Crystal & Space group & Functional & Remark & Result \\
\hline
IrPTe & P213, #198 & HSE06 + SOC & - & undoped Seebeck coefficient (900 K) 304 μV/K \\
K4CdAs2 & R-3m, #166 & r2SCAN + SOC & The undoped crystal's own electrons and holes change the coefficient by 10 μV/K or more up to 10¹⁹ per cm³ at 900 K, and the second set's often at heavier doping and lower temperature too. Those values, of which some even have their sign reversed, hang on the gap, and on giving electrons and holes the same relaxation time. r2SCAN usually makes a gap too narrow. HSE06 gives these bands a gap of 1.28 eV & undoped Seebeck coefficient (600 K) -744 μV/K; undoped Seebeck coefficient (900 K) -510 μV/K \\
ordered Cd0.5Zn0.5Te & Cm, #8 & HSE06 + SOC & - & undoped Seebeck coefficient (best conducting, 900 K) -666 μV/K; undoped Seebeck coefficient (second, 900 K) -564 μV/K; undoped Seebeck coefficient (third, 900 K) -592 μV/K \\
Y3CuSnS7 & P63, #173 & r2SCAN + SOC & - & undoped Seebeck coefficient (900 K) -741 μV/K \\
AgPSe & Pnma, #62 & r2SCAN + SOC & The undoped crystal's own electrons and holes change the coefficient by 10 μV/K or more up to 10²⁰ per cm³ at 300 K, up to 10²⁰ at 600 K and up to 10²¹ at 900 K, and the second set's often at heavier doping and lower temperature too. Those values, of which some even have their sign reversed, hang on the overlap, and on giving electrons and holes the same relaxation time. r2SCAN can close a real gap & undoped Seebeck coefficient (a, 300 K) 27 μV/K; undoped Seebeck coefficient (a, 600 K) 60 μV/K; undoped Seebeck coefficient (a, 900 K) 76 μV/K; undoped Seebeck coefficient (b, 300 K) -40 μV/K; undoped Seebeck coefficient (b, 600 K) -51 μV/K; undoped Seebeck coefficient (b, 900 K) -50 μV/K \\
K2PtAs2 & Cmcm, #63 & r2SCAN + SOC & The undoped crystal's own electrons and holes change the coefficient by 10 μV/K or more up to 10¹⁸ per cm³ at 300 K, up to 10²⁰ at 600 K and up to 10²⁰ at 900 K, and the second set's often at heavier doping and lower temperature too. Those values hang on the gap, and on giving electrons and holes the same relaxation time. r2SCAN usually makes a gap too narrow. HSE06 gives these bands a gap of 0.86 eV & undoped Seebeck coefficient (c, 300 K) 644 μV/K; undoped Seebeck coefficient (c, 600 K) 385 μV/K; undoped Seebeck coefficient (c, 900 K) 289 μV/K \\
IrN2 (iridium dinitride) & P21/c, #14 & r2SCAN + SOC & The undoped crystal's own electrons and holes change the coefficient by 10 μV/K or more up to 10¹⁹ per cm³ at 600 K and up to 10²⁰ at 900 K, and the second set's often at heavier doping and lower temperature too. Those values hang on the gap, and on giving electrons and holes the same relaxation time. r2SCAN usually makes a gap too narrow. HSE06 gives these bands a gap of 1.10 eV & undoped Seebeck coefficient (best conducting, 300 K) 286 μV/K; undoped Seebeck coefficient (best conducting, 600 K) 299 μV/K; undoped Seebeck coefficient (best conducting, 900 K) 235 μV/K; undoped Seebeck coefficient (second, 300 K) 787 μV/K; undoped Seebeck coefficient (second, 600 K) 474 μV/K; undoped Seebeck coefficient (second, 900 K) 377 μV/K \\
BaMgSnSb2 & Cmc21, #36 & r2SCAN + SOC & The undoped crystal's own electrons and holes change the coefficient by 10 μV/K or more up to 10²¹ per cm³ at 300 K, up to 10²¹ at 600 K and up to 10²¹ at 900 K, and the second set's often at heavier doping and lower temperature too. Those values, of which some even have their sign reversed, hang on the overlap, and on giving electrons and holes the same relaxation time. r2SCAN can close a real gap. HSE06 gives these bands no gap & undoped Seebeck coefficient (a, 300 K) -15 μV/K; undoped Seebeck coefficient (a, 600 K) -31 μV/K; undoped Seebeck coefficient (a, 900 K) -43 μV/K; undoped Seebeck coefficient (b, 300 K) 18 μV/K; undoped Seebeck coefficient (b, 600 K) 25 μV/K; undoped Seebeck coefficient (b, 900 K) 18 μV/K \\
marcasite ruthenium diphosphide & - & r2SCAN + SOC & The undoped crystal's own electrons and holes change the coefficient by 10 μV/K or more up to 10¹⁸ per cm³ at 600 K and up to 10¹⁹ at 900 K, and the second set's often at heavier doping and lower temperature too. Those values hang on the gap, and on giving electrons and holes the same relaxation time. r2SCAN usually makes a gap too narrow. HSE06 gives these bands a gap of 1.05 eV & undoped Seebeck coefficient (300 K) 414 μV/K; undoped Seebeck coefficient (600 K) 197 μV/K; undoped Seebeck coefficient (900 K) 91 μV/K \\
Th2AlH4 & I4/mcm, #140 & r2SCAN + SOC & The undoped crystal's own electrons and holes change the coefficient by 10 μV/K or more up to 10²¹ per cm³ at 300 K, up to 10²¹ at 600 K and up to 10²¹ at 900 K, and the second set's often at heavier doping and lower temperature too. Those values hang on the overlap, and on giving electrons and holes the same relaxation time. r2SCAN can close a real gap. HSE06 gives these bands no gap & undoped Seebeck coefficient (300 K) 4 μV/K; undoped Seebeck coefficient (600 K) 6 μV/K; undoped Seebeck coefficient (900 K) 3 μV/K \\
BaAuSeF & Cmme, #67 & r2SCAN + SOC & - & undoped Seebeck coefficient (a, 900 K) 631 μV/K; undoped Seebeck coefficient (b, 900 K) -109 μV/K; undoped Seebeck coefficient (c, 900 K) -1247 μV/K \\
AgCu2PS4 & I-42m, #121 & r2SCAN + SOC & - & undoped Seebeck coefficient (a, 900 K) -372 μV/K; undoped Seebeck coefficient (c, 900 K) -253 μV/K \\
LaYCu2O2Te2 & P4mm, #99 & HSE06 + SOC & - & undoped Seebeck coefficient (900 K) 237 μV/K \\
NiPt2Se6 & C2/m, #12 & HSE06 + SOC & - & undoped Seebeck coefficient (300 K) -147 μV/K; undoped Seebeck coefficient (600 K) -115 μV/K; undoped Seebeck coefficient (900 K) -89 μV/K \\
CuGaTeSe & I212121 & r2SCAN + SOC & The undoped crystal's own electrons and holes change the coefficient by 10 μV/K or more up to 10¹⁸ per cm³ at 600 K and up to 10¹⁹ at 900 K, and the second set's often at heavier doping and lower temperature too. Those values, of which some even have their sign reversed, hang on the gap, and on giving electrons and holes the same relaxation time. r2SCAN usually makes a gap too narrow. HSE06 gives these bands a gap of 1.09 eV & undoped Seebeck coefficient (a, 300 K) -575 μV/K; undoped Seebeck coefficient (a, 600 K) -286 μV/K; undoped Seebeck coefficient (a, 900 K) -196 μV/K; undoped Seebeck coefficient (b, 300 K) -584 μV/K; undoped Seebeck coefficient (b, 600 K) -283 μV/K; undoped Seebeck coefficient (b, 900 K) -195 μV/K \\
ordered Hg0.5Zn0.5Te & Pmn21, #31 & HSE06 + SOC & - & undoped Seebeck coefficient (600 K) -434 μV/K; undoped Seebeck coefficient (900 K) -307 μV/K \\
HoN & Fm-3m & HSE06 & - & undoped Seebeck coefficient (600 K) -288 μV/K; undoped Seebeck coefficient (900 K) -199 μV/K \\
CuAu-type In0.5Ga0.5P & - & HSE06 + SOC & - & undoped Seebeck coefficient (a, 900 K) -509 μV/K; undoped Seebeck coefficient (c, 900 K) -460 μV/K \\
Ba3BN3 & P4/mmm & HSE06 + SOC & - & undoped Seebeck coefficient (900 K) -264 μV/K \\
BaGa2H2 & P-3m1, #164 & HSE06 + SOC & - & undoped Seebeck coefficient (300 K) -19 μV/K; undoped Seebeck coefficient (600 K) -27 μV/K; undoped Seebeck coefficient (900 K) -30 μV/K \\
Ga2Te5 (digallium pentatelluride) & I4/m, #87 & HSE06 + SOC & - & undoped Seebeck coefficient (a, 900 K) 26 μV/K; undoped Seebeck coefficient (c, 900 K) -742 μV/K \\
ordered CuGaTe1.5Se0.5 & C2, #5 & r2SCAN + SOC & The undoped crystal's own electrons and holes change the coefficient by 10 μV/K or more up to 10¹⁹ per cm³ at 900 K, and the second set's often at heavier doping and lower temperature too. Those values hang on the gap, and on giving electrons and holes the same relaxation time. r2SCAN usually makes a gap too narrow. HSE06 gives these bands a gap of 1.19 eV & undoped Seebeck coefficient (best conducting, 300 K) -753 μV/K; undoped Seebeck coefficient (best conducting, 600 K) -376 μV/K; undoped Seebeck coefficient (best conducting, 900 K) -252 μV/K; undoped Seebeck coefficient (second, 300 K) -692 μV/K; undoped Seebeck coefficient (second, 600 K) -336 μV/K; undoped Seebeck coefficient (second, 900 K) -224 μV/K \\
BiInO4 & P2/c & r2SCAN + SOC & The undoped crystal's own electrons and holes change the coefficient by 10 μV/K or more up to 10¹⁹ per cm³ at 300 K, up to 10²⁰ at 600 K and up to 10²¹ at 900 K, and the second set's often at heavier doping and lower temperature too. Those values, of which some even have their sign reversed, hang on the gap, and on giving electrons and holes the same relaxation time. r2SCAN usually makes a gap too narrow. HSE06 gives these bands a gap of 1.16 eV & undoped Seebeck coefficient (third, 300 K) -359 μV/K; undoped Seebeck coefficient (third, 600 K) -156 μV/K; undoped Seebeck coefficient (third, 900 K) -111 μV/K \\
Ag3SbO4 & P4122, #91 & r2SCAN + SOC & The undoped crystal's own electrons and holes change the coefficient by 10 μV/K or more up to 10¹⁹ per cm³ at 300 K, up to 10²⁰ at 600 K and up to 10²¹ at 900 K, and the second set's often at heavier doping and lower temperature too. Those values, of which some even have their sign reversed, hang on the gap, and on giving electrons and holes the same relaxation time. r2SCAN usually makes a gap too narrow. HSE06 gives these bands a gap of 1.04 eV & undoped Seebeck coefficient (a, 300 K) -287 μV/K; undoped Seebeck coefficient (a, 600 K) -181 μV/K; undoped Seebeck coefficient (a, 900 K) -156 μV/K; undoped Seebeck coefficient (c, 300 K) -364 μV/K; undoped Seebeck coefficient (c, 600 K) -212 μV/K; undoped Seebeck coefficient (c, 900 K) -171 μV/K \\
Li2ZnSn & Fm-3m & HSE06 + SOC & - & undoped Seebeck coefficient (300 K) 1 μV/K; undoped Seebeck coefficient (600 K) 3 μV/K; undoped Seebeck coefficient (900 K) 5 μV/K \\
MgCd2ZnSe4 & I-4 & r2SCAN + SOC & - & undoped Seebeck coefficient (900 K) -674 μV/K \\
SrPt4P6 & C2/c & HSE06 + SOC & - & undoped Seebeck coefficient (best conducting, 600 K) -451 μV/K; undoped Seebeck coefficient (best conducting, 900 K) -336 μV/K; undoped Seebeck coefficient (second, 600 K) -11 μV/K; undoped Seebeck coefficient (second, 900 K) -9 μV/K; undoped Seebeck coefficient (third, 600 K) 27 μV/K; undoped Seebeck coefficient (third, 900 K) -16 μV/K \\
TlYS2 & R-3m, #166 & r2SCAN + SOC & - & undoped Seebeck coefficient (a, 900 K) 223 μV/K; undoped Seebeck coefficient (c, 900 K) 556 μV/K \\
Sr3Al2P4 & C2/c, #15 & HSE06 + SOC & - & undoped Seebeck coefficient (900 K) 218 μV/K \\
Ag3VSeS3 & R3m, #160 & r2SCAN + SOC & The undoped crystal's own electrons and holes change the coefficient by 10 μV/K or more up to 10¹⁸ per cm³ at 600 K and up to 10¹⁹ at 900 K, and the second set's often at heavier doping and lower temperature too. Those values hang on the gap, and on giving electrons and holes the same relaxation time. r2SCAN usually makes a gap too narrow. HSE06 gives these bands a gap of 1.67 eV & undoped Seebeck coefficient (600 K) 601 μV/K; undoped Seebeck coefficient (900 K) 440 μV/K \\
Cu2HfSeS2 & C2/m & r2SCAN + SOC & The undoped crystal's own electrons and holes change the coefficient by 10 μV/K or more up to 10¹⁹ per cm³ at 900 K, and the second set's often at heavier doping and lower temperature too. Those values hang on the gap, and on giving electrons and holes the same relaxation time. r2SCAN usually makes a gap too narrow & undoped Seebeck coefficient (best conducting, 600 K) -230 μV/K; undoped Seebeck coefficient (best conducting, 900 K) -239 μV/K; undoped Seebeck coefficient (second, 600 K) -170 μV/K \\
ZnInAlSe4 & I-4, #82 & r2SCAN + SOC & - & undoped Seebeck coefficient (900 K) -666 μV/K \\